Calculated properties

formula & space group & theory & remark & result \\
\hline
3R-NbS2 & R3m & vdW-DF-cx & - & magnetic moment 0.00 μB/formula unit \\
TiCo2Be & Fm-3m & r²SCAN & - & total spin moment per formula unit 0.00 μB \\
Pb8Te & I4/mmm & r2SCAN+rVV10 & - & net moment per formula unit 0.00 μB \\
Cs2BaF4 & Pbam & HSE06 & - & total magnetic moment per formula unit 0.00 μB \\
Cs2AgSb & Cmcm, No. 63 & PBE & - & total spin moment 0.00 μB per formula unit \\
Al2VO4 & R-3m & r2SCAN+U & - & total magnetic moment per formula unit 0.00 μB \\
Rb16Hg7PdF32 & P4/mmm, No. 123 & r2SCAN0 & the magnetic order is undecided & total magnetization 2.00 μB per formula unit \\
Sr5Ni2V3O14 & P-3m1, No. 164 & PBE+U & another spin order may be lower & total spin moment 1.01 μB per formula unit \\
Pr6O6S5 & Amm2 & HSE06 & 4f moments left out & magnetic moment 0.00 μB per formula unit \\
beta-WB & Cmcm & PBE & - & M_tot per f.u. 0.00 μB \\
Y2Ni2Au & Cmmm, No. 65 & r²SCAN & - & net moment per formula unit 0.00 μB \\
TiTaO4 & Cmmm, No. 65 & r2SCAN+U & - & net magnetic moment 0.00 μB per formula unit \\
VFePdNi & P2/m, No. 10 & r²SCAN & doubtful; another spin order may be lower & magnetic moment per formula unit 2.34 μB \\
Mn4CuZnC2 & P-6m2, No. 187 & r²SCAN & - & net magnetic moment 10.34 μB per formula unit \\
Cs2KAgF6 & Fm-3m, No. 225 & r²SCAN & - & M_tot per f.u. 0.00 μB \\
Sn6SiO8 & P63mc & r²SCAN & - & total magnetic moment per formula unit 0.00 μB \\